DFT results

hexagonal europium scandium niobium boride (EuScNbB6) [P6mm, no. 183] | r²SCAN | unit-cell volume 95.13 Å³ | number of formula units Z 1
tetragonal Cd5SeTe4 [I-4, no. 82] | PET-MAD-S 1.6+D3(BJ) (machine-learned potential) | volume of the unit cell 664.7 Å³ | number of formula units Z 2